DFT results

1. cotunnite-type CaH2 in Pnma: DFT (r2SCAN) cohesive energy per atom 2.92 eV atom⁻¹; vs experiment: cohesive energy = 2.75 eV per atom
2. HfAu in P4/nmm, No. 129: DFT (r2SCAN) cohesive energy per atom 5.48 eV atom⁻¹
3. AlB2-type ScB2, structure relaxed at the r²SCAN level: RPA cohesive energy per atom 5.92 eV atom⁻¹
4. Cs2HgSn3Se8 in P212121, No. 19: DFT (r2SCAN) cohesive energy per atom 3.00 eV atom⁻¹